DFT results

Within MACE-MPA-0 (machine-learned potential), MnMoP2 (space group P-3m1) is found to have a unit cell volume (4 atoms) of 52.76 Å³.